formula; symmetry; system; functional; remark; result
NaAlSi3O8; P-1; at 300 K; r²SCAN; -; 90% quantile of the κL-weighted phonon frequency distribution 555 cm⁻¹
RuMo₃; Immm; -; SevenNet-l3i5 (machine-learned potential); -; softest optical mode frequency at q = 0 (negative if unstable) 93.45 cm⁻¹
Zn₆AgIrBa₂; Fm3̄m; -; r²SCAN; -; "absorptive part of the interband relative permittivity at 3 eV 15; absorptive part of the interband relative permittivity at 5 eV 5.3"
CuNiSr₂Ge₄; Amm2; -; r²SCAN; -; "ratio of absorption cross-section to particle volume for a small sphere suspended in water at wavelengths of 400 to 700 nm 19 μm²/μm³; ratio of absorption cross-section to particle volume for a small sphere suspended in water at wavelengths of 700 to 1350 nm 8.9 μm²/μm³"
MoO₃; Pna2₁; oxygen monovacancy (V_O), site at 0.2 0.29 0.46, multiplicity 4, Wyckoff letter a; DD-RSH-CAM; further charges may be stable; "(2+/+) double donor level above the valence band 3.13 eV; (2+/+) double donor level below the conduction band 0.77 eV"
ordered K₀.₄Na₀.₆Br; C2/m; -; HSE06; -; theoretical electronic band gap 5.1 eV
Pd2B; Pnnm; (110) surface, 6.9 Å film; r²SCAN; -; DOS within ~0.2 eV of EF 0.316 states/eV per atom
Al₃Ga₂SrBa₂; P6₃/mmc; -; r²SCAN; -; "CIELAB lightness L* 77; a* 0.00; yellowness (b*) 0.00; C*ab 0.00"
cadmium(0001)/ε-TaN-structured tantalum nitride (112̄0); -; -; r2SCAN+rVV10; -; "W_sep 1.02 J m⁻²; work of adhesion Wad (at most 2γ_metal) 0.919 J m⁻²; Young contact angle θY 0 deg; separation between the metal and substrate slabs 2.68 Å"
ZnFeSnO4; Imma; -; r2SCAN+U; -; net magnetic moment μ 0.0 Bohr magnetons per atom
MnCaBaTe₃(130); Cmcm; terminated by Mn over Ba; r2SCAN+rVV10; -; E_surf 0.5 J m⁻²
K2NiF4-type Ca₂SiO₄; -; (100)-plane biaxial strain: +2%; rev-vdW-DF2; -; softest optical mode frequency at q = 0 (negative if unstable) 189.1 cm⁻¹
Ag₂MgSiSe₄; Pmn2₁; -; HSE06; -; E_f -0.6 eV per atom
wolframite-type VInO₄(001); -; terminated by O over O and InV, from the bulk band edges; r²SCAN; -; conduction band minimum below the vacuum level 5.0 eV
BaFe4O7; P63/m; +2.25% uniaxial strain along [1-100]; MACE-MPA-0 (machine-learned potential); not the ground state; "E_strained − E_unstrained 2.621 meV atom⁻¹; longitudinal stress in uniaxial tension (+) or compression (−) 2.673 GPa"
melt-quenched amorphous Si₀.₆₉Zr₀.₁₈Al₀.₁₃O₀.₆₃N₀.₈₇; -; -; r2SCAN+rVV10; a learned potential made the glass; "high-frequency relative permittivity (ε∞) 3.88; total static dielectric constant 9.78"
ScIrPtZn; Pmmm; -; r²SCAN; -; "unscreened intraband plasma energy 4.13 eV; minimum principal-axis bare plasma energy ħω_p,min 3.92 eV; energy of the lowest plasmon mode 13.63 eV; plasmonic FOM (−Re ε/Im ε) at 633 nm 0.04; percentage of solar radiation absorbed by an opaque slab 41 %; luminous transmittance of a 10 nm thick film 18 %"
ScBiTe₃(0001); R3m; -; r2SCAN+rVV10; -; E_surf 0.2 J m⁻²
ordered Cs₀.₅Rb₀.₅InBr₄; I4̄; -; r2SCAN+rVV10; -; "density-of-states mass of conduction electrons 0.52 m₀; 300 K effective density of conduction-band states NC 9.5e+18 per cm³; energy difference between the first and second conduction bands 0.82 eV; mh* 4.9 m₀; mdh* 8.1 m₀; effective valence band density of states (300 K) 5.8e+20 per cm³"
In₆CuCa; P4/mmm; -; r²SCAN; -; E_f -0.2 eV per atom
GaLaTe₂; Pmn2₁; -; r²SCAN; -; "photon energy at which the absorption coefficient reaches 10 μm⁻¹ 1.786 eV; optical reflectance for 589 nm light 45.19 %; refractive index at 193 nm 1.026; extinction coefficient at 193 nm 2.244"
Mn₂GeC(101̄1); P6₃/mmc; terminated by Ge over Mn and C; r²SCAN; -; electron work function 4.3 eV
AgSr(100); Pnma; terminated by Sr over Ag; r²SCAN; -; outward relaxation of surface Sr atoms relative to the slab center -0.14 Å
SnIn₃Pt₂Ba₂; Cm; -; r²SCAN; -; atomic volume 27 Å^3/atom